Simulation summary

Q: What does PBEsol+DMFT give for CsCl-type FeAl?
A: The Sommerfeld coefficient is 11.022 mJ/(mol K²).

Task: estimate the PBEsol+DMFT result for PtNiAgAl3 [P4mm].
Answer: Sommerfeld coefficient 4.332 mJ/(mol K²)

Q: What does PBEsol+DMFT give for Ni4InSn2Sb [Pmm2] (on the lattice of Au4InSn2Sb) (remark: doubtful: a control may not isolate what it is meant to, or may not be quite as described)?
A: The Sommerfeld coefficient is 20.336 mJ/(mol K²).

Q: What does PBEsol+DMFT give for CoNi5 [P4/mmm, #123] (+1% biaxial strain in the (001) plane)?
A: The Sommerfeld coefficient is 121.14 mJ/(mol K²).

Task: estimate the PBEsol+DMFT result for a sheet of NbCoTe2 [Cmce] (1 layer).
Answer: Sommerfeld coefficient 8.732 mJ/(mol K²)

Q: What does PBEsol+DMFT give for Fe2Cu4AlIn7 [C2, #5]?
A: The Sommerfeld coefficient is 110.25 mJ/(mol K²).

Q: What does PBEsol+DMFT give for hcp Fe (-0.75% biaxial strain in the (11-20) plane)?
A: The Sommerfeld coefficient is 4.175 mJ/(mol K²).
As measured, unstrained Fe (α, Im-3m) has a Sommerfeld coefficient of 5.02 mJ/(mol K²) (low-temperature heat capacity).

Task: estimate the PBEsol+DMFT result for Mg2ZrNi4Ge [P4/mmm, #123].
Answer: Sommerfeld coefficient 12.784 mJ/(mol K²)

Q: What does PBEsol+DMFT give for Co6CuAg [Pmm2, #25] (at 5 GPa)?
A: The Sommerfeld coefficient is 252.88 mJ/(mol K²).

Q: What does PBEsol+DMFT give for ZnPt4Ni2Pd2 [Imm2, #44]?
A: The Sommerfeld coefficient is 43.110 mJ/(mol K²).

Q: What does PBEsol+DMFT give for NbSn3S7Se [P3m1, #156]?
A: The Sommerfeld coefficient is 8.35 mJ/(mol K²).

Task: estimate the PBEsol+DMFT result for Sc2Ru [P4/mmm, #123].
Answer: Sommerfeld coefficient 8.034 mJ/(mol K²)